Hf2InZr [P4/mmm, no. 123] by r²SCAN => conventional cell volume (4 atoms) 87.00 Å³, volume per atom 21.75 Å³
GeSi7Ta2V2 [Imm2, no. 44] by r²SCAN => conventional cell volume 332.7 Å³, number of formula units Z 2
Cs2I5Rh [P4/mmm, no. 123] by SevenNet-0 (machine-learned potential) => conventional cell volume 391.1 Å³, number of atoms in the cell 8, volume per atom 48.89 Å³
CoH3Sc [Cmcm, no. 63] by r²SCAN => conventional cell volume 155.8 Å³, number of atoms in the cell 20
AlAs2IRb2Zn [I-4m2, no. 119] by r2SCANh => conventional cell volume 409.8 Å³, number of atoms in the cell 14
Sc6NiP2 [P-62m] by r²SCAN => conventional cell volume (9 atoms) 169.9 Å³
TiSiC2 [P63mc] by PBE => conventional cell volume 94.20 Å³, number of formula units Z 2
CrPdFe4 [F-43m] by r²SCAN => conventional cell volume 320.8 Å³, number of atoms in the cell 24